Simulation summary

compound & space group & functional & result \\
\hline
Zn2NiAc & Cmcm & DFT (r2SCAN) & ε_2^inter(0.5 eV) 63; ε_2^inter(0.75 eV) 51; ε_2^inter(1 eV) 40; ε_2^inter(1.25 eV) 32; ε_2^inter(1.5 eV) 23; ε_2^inter(2 eV) 20 \\
Pt2Pd8Te & C2/m & DFT (r2SCAN) & ε_2^inter(0.5 eV) 159; ε_2^inter(0.75 eV) 88; ε_2^inter(1 eV) 57; ε_2^inter(1.25 eV) 42; ε_2^inter(1.5 eV) 31; ε_2^inter(2 eV) 22 \\
ordered Zr0.75Ti0.25 & P63/mmc & DFT (r2SCAN) & ε_2^inter(0.5 eV) 49; ε_2^inter(0.75 eV) 56; ε_2^inter(1 eV) 50; ε_2^inter(1.25 eV) 40; ε_2^inter(1.5 eV) 31; ε_2^inter(2 eV) 30 \\
Mg14CuBi & P-6m2 & DFT (r2SCAN) & ε_2^inter(0.5 eV) 139; ε_2^inter(0.75 eV) 105; ε_2^inter(1 eV) 73; ε_2^inter(1.25 eV) 53; ε_2^inter(1.5 eV) 37; ε_2^inter(2 eV) 16 \\
Pt5ZnBi & P4/mmm & DFT (r2SCAN) & ε_2^inter(3 eV) 13; ε_2^inter(5 eV) 5.6 \\
Ag2BaP4 & Fddd & DFT (r2SCAN) & ε_2^inter(0.5 eV) 6.0; ε_2^inter(0.75 eV) 5.3; ε_2^inter(1 eV) 5.7; ε_2^inter(1.25 eV) 5.7; ε_2^inter(1.5 eV) 5.2; ε_2^inter(2 eV) 5.9 \\
Sc3Ga2Al & Cmmm & DFT (r2SCAN) & ε_2^inter(3 eV) 16; ε_2^inter(5 eV) 7.6 \\
Sn3In2Mg4 & P-1 & DFT (r2SCAN) & ε_2^inter(0.5 eV) 176; ε_2^inter(0.75 eV) 111; ε_2^inter(1 eV) 74; ε_2^inter(1.25 eV) 50; ε_2^inter(1.5 eV) 39; ε_2^inter(2 eV) 23 \\